formula, symmetry, functional, shear modulus [GPa], Young's modulus [GPa], Poisson ratio, density [g/cm³], hydrostatic bulk modulus [GPa], universal anisotropy index
TaCuGe2, "P4/nmm, no. 129", r²SCAN, 82.1, 210, 0.28, 10.7, 160, 0.27